Calculations on Ba3LuRu2O9 (P63/mmc) with r2SCAN and HSE06 yield a highest polar longitudinal frequency of 726 cm-1.
Calculations on C8H16Ba2O14 (P-1) with r2SCAN+rVV10 yield a vibrational free energy (50 K) of 189 meV/atom, a vibrational free energy (100 K) of 187 meV/atom, a vibrational free energy (200 K) of 180 meV/atom, a vibrational free energy (298 K) of 169 meV/atom, a vibrational free energy (600 K) of 110 meV/atom and a vibrational free energy (1000 K) of -9 meV/atom.
With r²SCAN, we obtain for BaCu₆Te₆S (P2) a quadrupole coupling size (S) of 7.02 MHz and a highest NQR line (S) of 4.02 MHz.
With r²SCAN, we obtain for PdCuGa₄ (I4/mcm) a field gradient Vzz (Pd) of -3.58 ×10²¹ V/m², a field gradient's asymmetry (Pd) of 0.00, a quadrupole coupling size (Pd) of 57.1 MHz, a highest NQR line (Pd) of 17.1 MHz, a field gradient Vzz (Cu) of -4.54 ×10²¹ V/m² and a field gradient's asymmetry (Cu) of 0.00.
With HSE, we obtain for Ru2VGe (Fm-3m) a volume of 13 Å³/atom.
With PET-OMat-S (machine-learned potential), we obtain for Ca₂CdP₂ (P3m1) a lowest optical phonon at the zone centre (negative if imaginary) of 108.5 cm⁻¹, a mean lattice thermal conductivity at 300 K of 1.741 W/(m K), a lattice thermal conductivity across the c axis at 300 K of 1.784 W/(m K), a lattice thermal conductivity along the c axis at 300 K of 1.654 W/(m K) and a mean lattice thermal conductivity at 300 K with a single isotope of each element of 1.752 W/(m K).
With r2SCAN with spin–orbit coupling, we obtain for p-type transport in Ba₃Sc(CO₃)F₇ (Cmcm) (remark: The holes are so heavy that they may hop rather than move in bands, which the calculation assumes) a Seebeck coefficient at 300 K (doping 1e+18 per cm³) of 766 μV/K, a Seebeck coefficient at 300 K (doping 1e+19 per cm³) of 568 μV/K, a Seebeck coefficient at 300 K (doping 1e+20 per cm³) of 369 μV/K and a Seebeck coefficient at 300 K (doping 1e+21 per cm³) of 168 μV/K.
Calculations on Al₆N₅P (P31m) (+2.4% (0001) biaxial strain, out-of-plane dimension fixed) with r²SCAN yield a calculated band gap of 3.5 eV.
Calculations on Ag₂PbInBr₈ (P2/m) with r2SCAN+rVV10 yield a site moments (Ag) of 0.12 μB.
Calculations on NaHg2 (P6/mmm) with r²SCAN yield a field gradient Vzz (Na) of 0.53 ×10²¹ V/m², a field gradient's asymmetry (Na) of 0.00, a quadrupole coupling size (Na) of 1.35 MHz and a highest NQR line (Na) of 0.673 MHz.
Calculations on electrons in MgHfN2 (I41/amd) with HSE06 with spin–orbit coupling yield a highest power factor over relaxation time (300 K) of 3.3 ×10¹⁰ W/(m K² s), a highest power factor over relaxation time (600 K) of 9.1 ×10¹⁰ W/(m K² s) and a highest power factor over relaxation time (900 K) of 17 ×10¹⁰ W/(m K² s).
Calculations on Pt5SnGe (P4/mmm) with r²SCAN yield a reflectance (450 nm) of 60 %, a reflectance (550 nm) of 59 %, a reflectance (633 nm) of 62 % and a reflectance (650 nm) of 63 %.
With r2SCAN+rVV10, we obtain for Fm-3m Al(110)/F-43m BeS(110) (remark: this method failed a lab check: work of separation) a work of separation of 0.503 J/m².
With r2SCAN+rVV10, we obtain for LaBi₃S₆ (P2₁/m) an elastic constant (C46) of 3.0 GPa.
Calculations on CrV₂Se₆ (C2/m) with HSE yield a calculated band gap of 0.0 eV.
With HSE, we obtain for Zn on Ti's site in ZnTi(BO3)2 (P21/c) (remark: further charges may be stable) a transition level above valence band (-1/-2) of 1.25 eV and a transition level below conduction band (-1/-2) of 3.14 eV.
Calculations on Ca₂NbWO₆ (P2₁/c) with r2SCAN+U yield a hole mass (along b) of 1.8 m_e, a hole mass (at 4° from a) of 5.3 m_e and a hole mass (at 4° from the normal to the ab plane) of 14 m_e.
Calculations on CsPbGaCl6 (P312) with MACE-MPA-0+D3(BJ) (machine-learned potential) yield a volume of 35 Å³/atom.
Calculations on MgInTeI (R3m) (temperature: 300) with Boltzmann equation in PET-OMat, on a structure that the potential relaxed and DFT didn't yield a mean width of the phonons, as a share of their frequency, at 300 K by the Boltzmann equation in a learned potential of 10.00 %.
Calculations on CaSc₃Pd₄ (P4/mmm) with r²SCAN yield a permittivity at 633 nm (ε1) of -5.6 and a permittivity at 633 nm (ε2) of 6.0.
Calculations on SrMn₃Br₈ (R-3m) with r2SCAN+U+rVV10 yield a calculated least direct gap of 3.83 eV.
With r²SCAN, we obtain for Ca₃Zn₉Al₂ (011) (Immm) (top layer half a layer of Zn, then Zn and CaZnAl) an outer atoms move out from slab middle (Zn) of -0.43 Å.
With r2SCAN+rVV10, we obtain for the interface between Pt(001) and ZnAl₂O₄(001) a spacing of 1.49 Å.
Calculations on titanite-type CaGe2O5 (C2/c) with r2SCAN shifted to the HSE06 gap yield an onset of direct absorption at 1 per μm of 5.06 eV, a calculated onset above band gap of 0.43 eV, an onset of direct absorption at 10 per μm of 5.97 eV, a direct absorption at 589 nm of 0.00 per μm and an efficiency of an ideal solar cell 0.5 μm thick by direct absorption of 0.0 %.